When substitutional Bi on Ge or Si sites at the Ge/Si(001) interface (1.69×10¹⁴/cm²) is calculated with HSE06, the energy change on moving the impurity from the main interface site to a substitutional site in the silicon interior is -0.02 eV, the ΔE (substituting for Si in Si atomic layer 3, relative to the main interface site) is 0.00 eV, the energy difference ΔE for Si-site substitution in the first Si atomic layer, measured from the main interface site is 0.01 eV and the energy change on moving the impurity from the main interface site to a substitutional site in the germanium interior is 0.07 eV.
When La3Ru2 (R-3c, No. 167) is calculated with r²SCAN, the Vzz at the La nucleus is 3.19 ×10²¹ V/m², the asymmetry parameter η of the La EFG tensor is 0.28, the La quadrupolar coupling constant CQ (absolute value) is 15.9 MHz, the highest-frequency La NQR line is 3.38 MHz, the Vzz at the Ru nucleus is -5.97 ×10²¹ V/m² and the asymmetry parameter η of the Ru EFG tensor is 0.00.
When Y2Au5Al8Si2 (Cmmm) is calculated with r²SCAN, the elastic stiffness constant C11 is 163 GPa, the elastic stiffness constant C12 is 98.4 GPa, the elastic stiffness constant C13 is 82.8 GPa, the elastic stiffness constant C22 is 173 GPa, the elastic stiffness constant C23 is 90.9 GPa and the elastic stiffness constant C33 is 157 GPa.
We ran PBEsol+SOC on Sc3Ru2Co (P4/mmm, No. 123) and found that its density of states within about 0.4 eV of the Fermi energy is 0.828 states/eV per atom.
We ran r²SCAN on Ca2NCl (R-3m) (at 300 K) and found that its cubic force at classical thermal amplitudes (% of harmonic) is 16, its four-phonon percentage of the total scattering rate of heat-carrying phonons is 11 and its coherence contribution to lattice thermal conductivity in percent is 2.
When InGa2AsSb2 (Cm, No. 8) is calculated with LDA, the ΔEf is -0.16 eV/atom.
We ran r²SCAN on LaCu2 (I41/amd, No. 141) and found that its ρλ product along the least favorable axis is 16.1 ×10⁻¹⁶ Ω m².
When Sr3SbBO3 (P63/mmc, No. 194) (temperature: 300) is calculated with HSE06, the lattice thermal cond. κ_latt ∥ c (T = 300 K, HSE06, Boltzmann eq.) is 2.54 W/mK.
We ran SOGGA on NbPd6Zn (P4/mmm, No. 123) and found that its cell volume per atom is 14.4 A^3/atom.
We ran r²SCAN on CaCu2ZnAl (Imm2) and found that its Fermi-level DOS projected onto Ca 3d orbitals (per eV per Ca atom) is 0.68, its Fermi-level DOS projected onto Cu 3d orbitals (per eV per Cu atom) is 0.10, its Fermi-level DOS projected onto Zn 3d orbitals (per eV per Zn atom) is 0.012 and its Fermi-level DOS projected onto Al 3p orbitals (per eV per Al atom) is 0.64.
When the BaLaMgRuO6 (100) surface (I-4, No. 82) (half a plane of O termination above half a plane of O and BaLaMgRuO2) is calculated with r²SCAN, the outward displacement of the outermost O atoms relative to the slab centre is -0.27 Å.
We ran r²SCAN on the 99Ru Mössbauer spectrum of Nb4Ru5Zn (P4/mmm) and found that its average Mössbauer isomer shift (IS) referenced to ruthenium metal is -0.08 mm/s.
We ran r²SCAN on Al5AsSb4 (R3m) (+2.25% shear strain between [0001] and [11-20]) (remark: without LO-TO splitting) and found that its ω_max(Γ) is 359 cm-1.
When a slab model of the (100) surface of Ba2Ag (≈12 Å thick, Ag → Cd substitution at the outermost Ag sites) is calculated with AM05, the density of states within about 0.2 eV of the Fermi energy is 0.989 states/eV per atom.
When BaPdCdGa (R3m) is calculated with PBEsol, the cell volume per atom is 25.5 A^3/atom.
We ran PBEsol on chalcopyrite cadmium silicon arsenide (I-42d, No. 122) (under biaxial strain of -0.75% in the (100) plane) and found that its calculated smallest direct gap is 0.619 eV. Measurements on unstrained CdSiAs2 (I-42d) find a band gap of 1.6 eV.